We ran r2SCAN on Ti6CoSe2 in P-62m, No. 189 and found that its unit cell volume is 138.6 Å³ and its number of atoms in the cell is 9.
We ran r2SCAN on LaAl in Cmcm and found that its unit cell volume (Z = 8) is 425.1 Å³.
When RhCu6 in Fmmm, No. 69 is calculated with PBEsol, the unit cell volume is 333.1 Å³ and the number of formula units Z is 4.
When Co2PdPt4Cu in P4mm, No. 99 is calculated with r2SCAN, the unit cell volume is 110.6 Å³ and the number of atoms in the cell is 8.
When YbScRh2Te2 in P-4m2, No. 115 is calculated with r2SCAN, the unit cell volume (Z = 1) is 129.3 Å³ and the volume per atom is 21.56 Å³.
When ThIrAs in F-43m, No. 216 is calculated with PBE, the unit cell volume (Z = 4) is 284.5 Å³ and the volume per atom is 23.71 Å³.
We ran PET-OMAD-S+D3(BJ) (machine-learned potential) on BeZnSe2 in Pmc21 and found that its unit cell volume is 150.9 Å³ and its number of atoms in the cell is 8.
We ran HSE06 on LiGeBiS3 in P3m1 and found that its unit cell volume is 127.0 Å³, its number of formula units Z is 1 and its volume per atom is 21.17 Å³.
When SmOsIrP2 in P4/nmm, No. 129 is calculated with r2SCAN, the unit cell volume is 163.6 Å³ and the number of formula units Z is 2.
We ran LDA on Pd2HgCoO4 in C2/m, No. 12 and found that its unit cell volume (16 atoms) is 197.2 Å³ and its volume per atom is 12.33 Å³.
When PbCu2O2 in C2/c, No. 15 is calculated with BLYP, the unit cell volume (20 atoms) is 343.4 Å³ and the volume per atom is 17.17 Å³.
We ran r²SCAN+SOC on IrPtAl4 in C2/m, No. 12 and found that its unit cell volume is 171.7 Å³ and its number of atoms in the cell is 12.
When WC-type TaC in P-6m2 is calculated with PBE, the unit cell volume (Z = 1) is 23.27 Å³ and the volume per atom is 11.63 Å³.
We ran MEAM (force field) on MnCo4Ni4 in I4/mmm, No. 139 and found that its unit cell volume is 200.6 Å³ and its number of formula units Z is 2.
We ran r2SCAN on Ta3Co20B6 in Fm-3m and found that its unit cell volume is 1162 Å³ and its number of atoms in the cell is 116.
We ran PBE on InAl2P3 in P3m1, No. 156 and found that its unit cell volume (6 atoms) is 135.5 Å³.
When Rb2BaSn2Te4 in C2/m, No. 12 is calculated with HSE06, the unit cell volume (18 atoms) is 736.6 Å³.
We ran rev-vdW-DF2 on rocksalt SrS in Fm-3m, No. 225 and found that its unit cell volume (8 atoms) is 219.0 Å³.
When MnP-type PdSi in Pnma, No. 62 is calculated with TM, the unit cell volume is 115.6 Å³, the number of formula units Z is 4 and the volume per atom is 14.46 Å³.
We ran MACE-MPA-0+D3(BJ) (machine-learned potential) on LiYTe2 in I41/amd and found that its unit cell volume is 439.3 Å³, its number of atoms in the cell is 16 and its volume per atom is 27.46 Å³.
We ran MACE-MPA-0 (machine-learned potential) on HfRuIrAl in F-43m and found that its unit cell volume is 247.5 Å³, its number of atoms in the cell is 16 and its volume per atom is 15.47 Å³.
When Mn4HgPb in P-6m2 is calculated with PBEsol (remark: not the ground state), the unit cell volume is 97.79 Å³ and the number of atoms in the cell is 6.
When Ta2BeSi in P21/m is calculated with r2SCAN, the unit cell volume (Z = 2) is 111.2 Å³.
When Bi2O3 in I2_13, No. 199 is calculated with r2SCAN, the unit cell volume is 1449 Å³, the number of atoms in the cell is 80 and the volume per atom is 18.11 Å³.
When Mg4Sn3GeSb8 in P1, No. 1 is calculated with SOGGA, the unit cell volume (16 atoms) is 532.2 Å³.
When LaTi2AlC in P4/mmm, No. 123 is calculated with PBEsol, the unit cell volume is 92.02 Å³, the number of formula units Z is 1 and the volume per atom is 18.40 Å³.
When MgZnPbSnSe4 in P2/m is calculated with r2SCAN, the unit cell volume is 191.7 Å³, the number of formula units Z is 1 and the volume per atom is 23.96 Å³.
When Ca6BiAsN2 in Fm-3m, No. 225 is calculated with r2SCAN, the unit cell volume is 892.8 Å³ and the number of formula units Z is 4.
When EuAuAs in P63/mmc is calculated with PBEsol, the unit cell volume is 134.6 Å³ and the number of formula units Z is 2.
When K2NaRhI4Br2 in C2/m, No. 12 is calculated with PBEsol, the unit cell volume is 732.7 Å³ and the number of formula units Z is 2.
When CuH2AsO4 in Pna2_1, No. 33 is calculated with PET-OMAD-S (machine-learned potential), the unit cell volume is 388.4 Å³ and the number of atoms in the cell is 32.
We ran r2SCAN on Sc2O2Te in P-3m1 and found that its unit cell volume (Z = 1) is 79.41 Å³.